crystal & symmetry & system & theory & result \\
\hline
MgY$_{2}$Te$_{4}$ & C2/m, No. 12 & (010) surface, 6.4 Å film & DFT-PBEsol & surface electron affinity 3.85 eV \\
LaIrGe & I4$_{1}$md, No. 109 & - & DFT-r2SCAN & plasma energy 2.3 eV; root mean square Fermi speed 0.39 ×10⁶ m/s; coupling weighted logarithmic mean phonon energy 8.9 meV; coupling weighted root mean square phonon energy 12 meV; lambda times mean square phonon energy 51 meV²; phonon energy below which half of lambda lies 8.5 meV \\
La$_{3}$TiSb$_{5}$ & P6$_{3}$/mcm, No. 193 & - & r²SCAN+rVV10 & bulk modulus 65 GPa \\
Al$_{8}$O$_{5}$(BO$_{4}$)(BO$_{3}$)$_{3}$ & C2/m, No. 12 & - & DFT-r2SCAN & energy above hull 0.0 meV/atom; cohesive energy 6.57 eV/atom; density 2.96 g/cm³ \\
Sc3Sn & P63/mmc & - & DFT-r2SCAN & mean interband ε2 from 800 to 2500 nm 25 \\
AgPbSeF & P4/nmm, No. 129 & (100) surface, 12.3 Å film & DFT-HSE06 & surface energy 0.32 J/m² \\
C$_{17}$H$_{12}$O$_{3}$S & P2$_{1}$, No. 4 & - & r²SCAN+rVV10 shifted to the HSE06 gap & calculated onset above band gap 0.13 eV; onset of direct absorption at 10 per μm 1.93 eV; direct absorption at 589 nm 9.7 per μm; efficiency of an ideal solar cell 0.5 μm thick by direct absorption 18.3 % \\
Ge$_{2}$Se$_{3}$ & P$\bar{3}$m1, No. 164 & - & PBEsol with the coupling to phonons & Sommerfeld coefficient γ 7.83 mJ/(mol K²) \\
orthorhombic CoSe2 & Pnnm & (010) surface, ending in Se over Co & DFT-r2SCAN & work function 4.88 eV \\
SrWON$_{2}$ & P1, No. 1 & - & DFT-r2SCAN & hydrostatic bulk modulus 146 GPa \\
MgHf$_{12}$In$_{3}$ & P4/mmm, No. 123 & - & DFT-r2SCAN & field gradient Vzz (Mg) -0.09 ×10²¹ V/m²; field gradient's asymmetry (Mg) 0.00; quadrupole coupling size (Mg) 0.434 MHz; highest NQR line (Mg) 0.130 MHz \\
Y$_{2}$Ga$_{2}$Se & R$\bar{3}$m, No. 166 & (11$\bar{2}$0) surface, 6.1 Å film & DFT-PBEsol & surface energy 1.30 J/m² \\